DFT results

PBEsol gives Au2S4SnZn in I-42m, no. 121 a unit cell volume (Z = 2) of 353.5 Å³.

r2SCAN gives Mn2VCo4Ga in Amm2 (remark: doubtful) a unit cell volume of 376.5 Å³ and a number of atoms in the cell of 32.

PET-OMat-S (machine-learned potential) gives GeIrSi in Pmn21, no. 31 a unit cell volume of 99.70 Å³, a number of atoms in the cell of 6 and a volume per atom of 16.62 Å³.

MACE-MPA-0+D3(BJ) (machine-learned potential) predicts that AlGaS2Se in Cmc21, no. 36 has a unit cell volume of 412.5 Å³ and a number of formula units Z of 4.

r2SCAN+SOC gives HgS3SeZn3 in Amm2, no. 38 a unit cell volume (16 atoms) of 348.4 Å³ and a volume per atom of 21.77 Å³.

r2SCAN gives HfNZr in Pm, no. 6 a unit cell volume (12 atoms) of 188.4 Å³.

r2SCAN predicts that C3GaNSi3 in Pm, no. 6 has a unit cell volume (8 atoms) of 84.18 Å³.

r2SCAN+rVV10 predicts that TaNbSe4 in P-6m2 has a unit cell volume of 133.9 Å³, a number of atoms in the cell of 6 and a volume per atom of 22.31 Å³.

PET-MAD-S 1.6 (machine-learned potential) predicts that PbSeSn4Te4 in I4mm, no. 107 has a unit cell volume (20 atoms) of 644.5 Å³.

PBEsol predicts that Bi2LiNaS4 in P2/m, no. 10 has a unit cell volume of 177.6 Å³ and a number of formula units Z of 1.

SevenNet-0 (machine-learned potential) gives Be4CuMg in F-43m, no. 216 a unit cell volume (24 atoms) of 242.6 Å³.

SevenNet-l3i5 (machine-learned potential) gives CrF6Na in Fm-3m, no. 225 a unit cell volume (32 atoms) of 567.9 Å³ and a volume per atom of 17.75 Å³.